Calculated properties

According to r²SCAN+U+rVV10, Cu2SiO3 [Pmmn] has a M_tot of 0.00 μB per formula unit.
At the r2SCAN meta-GGA level, MgBaSi2O6 [I4/m] shows a M_tot of 0.00 μB per formula unit.
At the r²SCAN+rVV10 level, MgGe2Sb2 [Cmcm] shows a M_tot of 0.00 μB per formula unit.
At the PBE+U level, cubic spinel Cr2CdO4 (remark: other calculations of this phase find no net moment) shows a M_tot of 6.00 μB per formula unit.